Calculated properties

HSE06 hybrid DFT run on AgBaZn₆ (space group P4/mmm) finished: unit cell volume (8 atoms) = 172.0 Å³
r2SCAN meta-GGA run on Be₂C₂Hf (space group P3̄m1) finished: unit cell volume = 46.00 Å³, number of atoms in the cell = 5, volume per atom = 9.200 Å³
r2SCAN meta-GGA run on Al₃CoPt₄ (space group I4/mmm) finished: unit cell volume = 224.6 Å³, number of formula units Z = 2, volume per atom = 14.04 Å³
r2SCAN meta-GGA run on triiron silicide (Fe₃Si) (space group Fm3̄m) finished: unit cell volume = 177.6 Å³, number of formula units Z = 4, volume per atom = 11.10 Å³
DFT (PBEsol) run on ordered Sr₀.₅Ca₀.₅PtGe₃ (space group Amm2) finished: unit cell volume = 398.3 Å³, number of atoms in the cell = 20
rev-vdW-DF2 run on MoN₂Zr (space group P3̄m1) finished: unit cell volume (4 atoms) = 44.20 Å³
DFT (PBE) run on rhodium aluminide (RhAl) (space group R3̄m) finished: unit cell volume (hexagonal axes) = 81.06 Å³, number of formula units Z = 3
PET-MAD-S 1.6 (machine-learned potential) run on AsLaS₃ (space group P2₁/m) finished: unit cell volume = 230.1 Å³, number of formula units Z = 2
DFT-LDA run on Al₂CuPd (space group Fm3̄m) finished: unit cell volume (16 atoms) = 210.9 Å³
r2SCAN meta-GGA run on Cu₂Nb (space group I4/mmm) finished: unit cell volume (Z = 2) = 82.12 Å³, volume per atom = 13.69 Å³
r2SCAN meta-GGA run on Ni₅PdTi₆ (space group C2/m) finished: unit cell volume (24 atoms) = 330.0 Å³
DFT (PBEsol) run on Cs3Nb2BiO9 (space group P-3m1) finished: unit cell volume = 215.8 Å³, number of formula units Z = 1
MACE-MPA-0 (machine-learned potential) run on CuInO (space group Cmme) finished: unit cell volume (Z = 4) = 212.0 Å³
PET-OMat-S (machine-learned potential) run on zinc monoarsenide (ZnAs) (space group Pbca) finished: unit cell volume = 322.1 Å³, number of formula units Z = 8
r2SCAN meta-GGA run on Cr₂NbO₈W (space group Cm) finished: unit cell volume = 296.6 Å³, number of atoms in the cell = 24
r²SCAN+rVV10 run on BrH₂I₂Rb (space group Imm2) finished: unit cell volume (Z = 2) = 388.4 Å³, volume per atom = 32.37 Å³
GFN1-xTB (tight binding) run on Mo₆NaSe₈ (space group R3̄) finished: unit cell volume (hexagonal axes, Z = 3) = 910.3 Å³
r2SCAN meta-GGA run on GeHfNb₃ (space group I4/mmm) finished: unit cell volume = 366.6 Å³, number of atoms in the cell = 20, volume per atom = 18.33 Å³
PET-OMat-S (machine-learned potential) run on RuAgCu (space group P3m1) finished: unit cell volume (3 atoms) = 43.39 Å³, volume per atom = 14.46 Å³
r2SCAN meta-GGA run on Cu₉Ni₂Y₃ (space group Immm) finished: unit cell volume = 424.5 Å³, number of atoms in the cell = 28
r2SCAN meta-GGA run on YTiNbIr2 (space group I-4m2) finished: unit cell volume = 198.3 Å³, number of atoms in the cell = 10
r2SCAN meta-GGA run on IrN₃Sr₃ (space group P6₃/m) finished: unit cell volume (Z = 2) = 271.5 Å³, volume per atom = 19.39 Å³
DFT (PBE) run on scandium aluminate (ScAlO₃) (space group R32) finished: unit cell volume (hexagonal axes, 30 atoms) = 309.7 Å³, volume per atom = 10.32 Å³
DFT (PBEsol) run on Mg3HgSTe3 (space group P3m1) finished: unit cell volume = 246.0 Å³, number of atoms in the cell = 8